Computed values

LaAgMgGa<sub>4</sub> in P4/mmm by PET-OMAD-S (machine-learned potential) -> E<sub>form</sub> -0.27 eV atom⁻¹
Cs<sub>3</sub>VBr<sub>7</sub> in P4/mbm by r2SCAN+U+rVV10 -> V<sub>zz</sub> at the V nucleus 9.51 ×10²¹ V/m², EFG asymmetry parameter η at the V site 0.03, magnitude of the V quadrupole coupling constant 12.0 MHz, maximum vanadium nuclear quadrupole resonance (NQR) frequency 2.56 MHz
nickel monoaluminide (110)/gallium arsenate (01-12) by r2SCAN+rVV10 -> minimum distance across the interface d<sub>min</sub> 1.82 Å
Mn<sub>2</sub>Ir<sub>5</sub>GeB<sub>2</sub> in P4/mbm by r²SCAN -> abs(m<sub>spin</sub>) on Mn (SOC) 4.10 Bohr magnetons